DFT-LDA run on ordered ZnS0.75Se0.25 (#156), (11-20) surface, film thickness 5.7 Å finished: surface energy = 0.58 J/m2
CHGNet 0.3.0 (machine-learned potential) run on NiFe (C2/m), (100) surface, 4.1 Å film finished: surface energy = 1.26 J/m2